{"formula": "MgNi6ZnN2", "sg": "Fm-3m", "xc": "r2SCAN", "formation energy from the elements [eV per atom]": -0.18}
{"formula": "monoclinic Cd₆SeSTe₄", "sg": "No. 5", "xc": "rVV10", "remark": "doubtful: it includes the strain energy of another functional's geometry", "formation energy from the elements [eV per atom]": -0.37}
{"formula": "InClF2", "sg": "Imma", "xc": "r2SCAN+rVV10", "formation energy from the elements [eV per atom]": -2.33}
{"formula": "BaPt2B2", "sg": "I4/mmm", "xc": "r2SCAN", "formation energy from the elements [eV per atom]": -0.43}
{"formula": "Ca2FeWO6", "sg": "P-1", "xc": "r2SCAN+U", "formation energy from the elements [eV per atom]": -2.65}
{"formula": "hexagonal tungsten tetraboride", "sg": "No. 194", "xc": "optB86b-vdW", "formation energy from the elements [eV per atom]": -0.24}
{"formula": "RbTl2HgBr5", "sg": "I4/mcm", "xc": "r2SCAN+rVV10", "formation energy from the elements [eV per atom]": -1.06}
{"formula": "rhombohedral Th₄C₃N", "sg": "No. 166", "xc": "r2SCAN", "formation energy from the elements [eV per atom]": -0.77}